{"compound": "MnFe4Pt4Ni", "space_group": "P4mm", "method": "DFT-r2SCAN", "remark": "another spin order may be lower", "total spin moment [μB per formula unit]": 18.14}
{"compound": "Ca2ScWO6", "space_group": "P21/c", "method": "r2SCAN+U", "net magnetisation [μB per formula unit]": 1.0}
{"compound": "Nb2ReS4Se2", "space_group": "P3m1", "method": "optB88-vdW", "remark": "doubtful", "magnetic moment per formula unit [μB]": 0.20}
{"compound": "Li2LuSiN3", "space_group": "C2/m", "method": "DFT-r2SCAN", "net magnetic moment [μB/formula unit]": 0.00}
{"compound": "Li4MgSb2", "space_group": "P3m1", "method": "DFT-r2SCAN", "net magnetic moment [μB/formula unit]": 0.00}
{"compound": "Ta4WSe2", "space_group": "I4/mmm", "method": "r2SCAN+D4", "magnetic moment [μB/formula unit]": 0.00}
{"compound": "delafossite CuFeO2", "space_group": "R-3m", "method": "vdW-DF-C09", "remark": "other calculations of this phase find no net moment", "net magnetisation [μB per formula unit]": 4.33}
{"compound": "Mn2Hg3Se2Te3", "space_group": "C2/m", "method": "DFT-HSE06", "remark": "another spin order may be lower", "M_tot per f.u. [μB]": 6.6}
{"compound": "CsSc2As2", "space_group": "I4/mmm", "method": "r2SCAN+rVV10", "remark": "the magnetic order is undecided", "total spin moment per formula unit [μB]": 0.00}
{"compound": "Ra2Ge", "space_group": "Pnma", "method": "DFT-r2SCAN", "total magnetic moment per formula unit [μB]": 0.00}
{"compound": "MnMgCl2Br2", "space_group": "C2/m", "method": "DFT-PBE", "remark": "another spin order may be lower", "magnetic moment [μB per formula unit]": 5.00}
{"compound": "Zn3TeS2", "space_group": "Cc", "method": "DFT-r2SCAN", "total magnetic moment [μB per formula unit]": 0.00}
{"compound": "MgB12H12", "space_group": "R-3", "method": "DFT-r2SCAN", "total magnetic moment [μB/formula unit]": 0.00}
{"compound": "LuThP2", "space_group": "P4/mmm", "method": "DFT-r2SCAN", "total magnetic moment [μB per formula unit]": 0.00}
{"compound": "Ca3Mg4Ge4", "space_group": "Immm", "method": "DFT-r2SCAN", "total spin moment [μB/formula unit]": 0.00}
{"compound": "MgCuZn", "space_group": "Imma", "method": "DFT-r2SCAN", "magnetic moment [μB per formula unit]": 0.00}